{"compound": "Pu4AsBr5", "space_group": "C2/m, #12", "method": "r2SCAN+rVV10", "E_f [eV/atom]": -1.64}
{"compound": "Hf3AlCN", "space_group": "P-3m1", "method": "r2SCAN", "electric field gradient (EFG) Vzz at aluminum nuclei [×10²¹ V/m²]": -4.75, "EFG asymmetry parameter η at the Al site": 0.00, "unsigned quadrupole coupling constant (QCC) of Al [MHz]": 16.8, "frequency of the uppermost Al NQR line [MHz]": 5.05, "electric field gradient (EFG) Vzz at carbon nuclei [×10²¹ V/m²]": 0.66, "EFG asymmetry parameter η at the C site": 0.00}
{"compound": "BaSrPdO3", "space_group": "Imm2", "method": "r2SCAN shifted to the HSE06 gap", "n (E ∥ a, λ = 589 nm)": 2.10, "index of refraction along b at a wavelength of 589 nm": 2.45, "refractive index along the c axis at 589 nm": 2.36}
{"compound": "cubic BaZrO3(110)/orthorhombic BaSiO3(001)", "method": "r2SCAN+rVV10", "ideal work of separation [J/m^2]": 0.78, "shortest film–substrate distance [Å]": 2.27, "interface dipole [eV]": 1.33}
{"compound": "C11H8AgN3O3S", "space_group": "P-1, #2", "method": "r2SCAN+rVV10", "DOS effective mass md* of the conduction band [m₀]": 8.7, "conduction-band effective DOS at 300 K [per cm³]": 6.4e+20, "energy separation between the two lowest conduction bands [eV]": 0.11, "effective hole mass for density of states calculations [m₀]": 17, "effective density of states for holes at T = 300 K [per cm³]": 1.8e+21, "energy separation between the two highest valence bands [eV]": 0.20}
{"compound": "amorphous Al2Ti2O7 on GaN", "method": "r2SCAN", "remark": "a learned potential made the glass", "gate insulator density ρ_ins [g/cm³]": 3.139, "optical permittivity of the dielectric": 3.646}
{"compound": "FeTi6S12", "space_group": "C2/m", "method": "r2SCAN", "volume scaling exponent of the magnetic moment": 1.13, "bulk modulus [GPa]": 49.5}
{"compound": "Y2MgS4", "space_group": "Cmc21", "method": "r2SCAN", "electron Fröhlich coupling constant": 1.47, "stabilisation energy of the electron polaron [meV]": 61, "conduction-band polaron mass [m₀]": 0.68, "hole Fröhlich parameter αh": 1.82, "E_bind of the hole polaron [meV]": 77, "hole polaron effective mass [m₀]": 1.1}
{"compound": "K4SnSe4", "space_group": "Pnma, #62", "method": "r2SCAN+rVV10", "elastic tensor component C44 [GPa]": 10.6, "elastic tensor component C55 [GPa]": 12.8, "elastic tensor component C66 [GPa]": 10.6}
{"compound": "V2Pd3Pt4", "space_group": "C2/m, #12", "method": "r2SCAN", "elastic tensor component C46 [GPa]": 6.1}
{"compound": "Nb4Mo8IrRh3", "space_group": "Cm, #8", "method": "r2SCAN", "electronic density of states near the Fermi level (within about 0.4 eV) [states/eV per atom]": 1.027, "E_mix (ref. NbMo2Ir and NbMo2Rh, both Ama2) [meV per atom]": -0.722}
{"compound": "MnCu4In", "space_group": "P63mc", "system": "(10-12) surface", "method": "r2SCAN", "surface energy per unit area [J/m^2]": 1.55}
{"compound": "ZnSnAsP", "space_group": "Cc, #9", "method": "r2SCAN", "elastic tensor component C11 [GPa]": 128, "elastic tensor component C12 [GPa]": 24.8, "elastic tensor component C13 [GPa]": 50.1, "elastic tensor component C22 [GPa]": 127, "elastic tensor component C23 [GPa]": 50.1, "elastic tensor component C33 [GPa]": 105}
{"compound": "TaTe4", "space_group": "C2/c, #15", "system": "silver substitutional on tantalum, 1 of 6 replaced", "method": "r2SCAN", "cell length a [Å]": 9.693, "unit-cell edge length b [Å]": 9.490, "unit-cell parameter c [Å]": 7.224, "average of the 8 shortest interatomic distances from the doping site [Å]": 3.210, "change in cell volume per atom [%]": 8.435}
{"compound": "CsHSe", "space_group": "R3m, #160", "method": "PET-OMAD-S (machine-learned potential)", "elastic stiffness c11 [GPa]": 20.92, "elastic stiffness c12 [GPa]": 9.33, "elastic stiffness c13 [GPa]": 7.21, "elastic stiffness c33 [GPa]": 8.71, "elastic stiffness c44 [GPa]": 6.63}
{"compound": "Fm-3m KCl(100) on Fm-3m LiI(100)", "method": "r2SCAN+rVV10 with HSE06 band edges", "band offset VBM(film) − VBM(substrate) [eV]": -2.87, "band offset CBM(film) − CBM(substrate) [eV]": -1.24}